Crystal, Space group, Functional, Remark, Result, experiment
NiNb₂O₆, P1, r2SCAN+U, -, E_hull 62 meV atom⁻¹; mass per unit volume 5.53 g/cm^3, -
K3TeF, Pm-3m, r2SCAN+rVV10, -, E_hull 0.0 meV atom⁻¹; cohesion energy 3.20 eV/atom; mass per unit volume 3.09 g/cm^3; heat of formation with spin-orbit effects included -1.963 eV/atom, -
frolovite (Ca[B(OH)₄]₂), -, r2SCAN+rVV10, -, E_hull 19 meV atom⁻¹; cohesion energy 4.73 eV/atom; mass per unit volume 2.31 g/cm^3, density = 2.14 g/cm³ (frolovite)
Rb₂Cu₃PdF₁₂, R-3m, r2SCAN+U, -, E_hull 17 meV atom⁻¹; mass per unit volume 4.14 g/cm^3, -
NdSmGeBr₂, P3m1, r2SCAN+rVV10, 4f levels left out, E_hull 1 meV atom⁻¹; mass per unit volume 5.69 g/cm^3, -
C₂H₆MnO₆S, Fddd, r2SCAN+U+rVV10, -, E_hull 138 meV atom⁻¹; mass per unit volume 2.46 g/cm^3, -
CeTeO₅, C2/c, DFT-r2SCAN, -, E_hull 0.0 meV atom⁻¹; cohesion energy 5.07 eV/atom; mass per unit volume 5.82 g/cm^3; heat of formation with spin-orbit effects included -2.141 eV/atom, -
K₂CuNbS₄, Fddd, r2SCAN+rVV10, -, E_hull 0.0 meV atom⁻¹; cohesion energy 4.36 eV/atom; mass per unit volume 2.94 g/cm^3, -
MnSn2F6, P-3m1, r2SCAN+U+rVV10, -, E_hull 75 meV atom⁻¹; mass per unit volume 4.98 g/cm^3; heat of formation with spin-orbit effects included -2.517 eV/atom, -
Ca12P6N, R-3, r2SCAN+rVV10, -, E_hull 88 meV atom⁻¹; cohesion energy 3.92 eV/atom; mass per unit volume 2.24 g/cm^3, -
C6H10N4, P21/c, r2SCAN+rVV10, -, E_hull 104 meV atom⁻¹; cohesion energy 4.58 eV/atom; mass per unit volume 1.53 g/cm^3, -
C₂H₁₂Br₄HgN₆, C2/c, r2SCAN+rVV10, -, E_hull 37 meV atom⁻¹; cohesion energy 3.60 eV/atom; mass per unit volume 3.20 g/cm^3; heat of formation with spin-orbit effects included -0.439 eV/atom, -
CdCrPuO6, P-31c, DFT-r2SCAN, -, E_hull 192 meV atom⁻¹; cohesion energy 4.90 eV/atom; mass per unit volume 7.38 g/cm^3; heat of formation with spin-orbit effects included -2.208 eV/atom, -
C₂₄H₂₄N₁₀O₂Pd, P-1, r2SCAN+rVV10, -, E_hull 188 meV atom⁻¹; cohesion energy 5.00 eV/atom; mass per unit volume 1.73 g/cm^3, -
Na₃PaO₄, Cmmm, DFT-r2SCAN, -, E_hull 21 meV atom⁻¹; cohesion energy 5.33 eV/atom; mass per unit volume 5.45 g/cm^3; heat of formation with spin-orbit effects included -2.724 eV/atom, -
RbSrBeBr₅, C2/c, r2SCAN+rVV10, -, E_hull 72 meV atom⁻¹; cohesion energy 3.56 eV/atom; mass per unit volume 3.50 g/cm^3, -
CoNb2O6, P42/mnm, r2SCAN+U, -, E_hull 24 meV atom⁻¹; mass per unit volume 5.48 g/cm^3, CoNb2O6 (Pbcn): density = 5.56 g/cm³
AgCoCl4, P2/c, r2SCAN+U+rVV10, -, E_hull 16 meV atom⁻¹; mass per unit volume 3.83 g/cm^3, -
K5Na3Mo4O16, P1, DFT-r2SCAN, -, E_hull 6 meV atom⁻¹; cohesion energy 4.95 eV/atom; mass per unit volume 3.25 g/cm^3, -
K2Ti8O17, C2/m, DFT-r2SCAN, -, E_hull 14 meV atom⁻¹; cohesion energy 6.45 eV/atom; mass per unit volume 3.43 g/cm^3, -
Cs₂Mg₃Te₄, Ibam, r2SCAN+rVV10, -, E_hull 0.0 meV atom⁻¹; cohesion energy 3.12 eV/atom; mass per unit volume 4.19 g/cm^3; heat of formation with spin-orbit effects included -1.221 eV/atom, -
Ra(AsF6)2, P1, r2SCAN+rVV10, -, E_hull 0.0 meV atom⁻¹; cohesion energy 3.99 eV/atom; mass per unit volume 4.56 g/cm^3; heat of formation with spin-orbit effects included -2.760 eV/atom, -
Gd2SiI2, P-3m1, r2SCAN+rVV10, -, E_hull 0.0 meV atom⁻¹; cohesion energy 4.56 eV/atom; mass per unit volume 5.97 g/cm^3; heat of formation with spin-orbit effects included -1.286 eV/atom, -
RbCaPuCl₆, P-31c, r2SCAN+U, -, E_hull 19 meV atom⁻¹; mass per unit volume 3.09 g/cm^3, -
MgGaBO₄, Cmcm, DFT-r2SCAN, -, E_hull 98 meV atom⁻¹; cohesion energy 5.64 eV/atom; mass per unit volume 4.47 g/cm^3, -
La₄GeBi, C2/c, DFT-r2SCAN, -, E_hull 108 meV atom⁻¹; cohesion energy 4.39 eV/atom; mass per unit volume 7.08 g/cm^3; heat of formation with spin-orbit effects included -0.732 eV/atom, -
Ra2Ca2Sb2O, I4/mmm, r2SCAN+rVV10, -, E_hull 0.0 meV atom⁻¹; cohesion energy 4.14 eV/atom; mass per unit volume 5.96 g/cm^3; heat of formation with spin-orbit effects included -1.829 eV/atom, -
RbF₂, I4/mmm, DFT-r2SCAN, -, E_hull 0.0 meV atom⁻¹; cohesion energy 2.87 eV/atom; mass per unit volume 3.55 g/cm^3, -
C19H14FeNO3Re, P-1, r2SCAN+rVV10, -, E_hull 256 meV atom⁻¹; cohesion energy 5.36 eV/atom; mass per unit volume 2.27 g/cm^3; heat of formation with spin-orbit effects included -0.085 eV/atom, -
LuZn₃N₃, P6₃/mmc, DFT-r2SCAN, -, E_hull 0.0 meV atom⁻¹; cohesion energy 3.95 eV/atom; mass per unit volume 8.19 g/cm^3, -
K₃Y₂NpS₆, C2/m, r2SCAN+rVV10, -, E_hull 2 meV atom⁻¹; cohesion energy 5.02 eV/atom; mass per unit volume 3.85 g/cm^3; heat of formation with spin-orbit effects included -2.100 eV/atom, -
moganite (SiO₂), -, DFT-r2SCAN, -, E_hull 0.0 meV atom⁻¹; cohesion energy 6.47 eV/atom; mass per unit volume 2.63 g/cm^3, "SiO2 (amorphous, fused quartz glass): density = 2.2 g/cm³ (293 K); SiO2 (phase not stated): cohesive energy = 6.43 eV per atom (heats of formation)"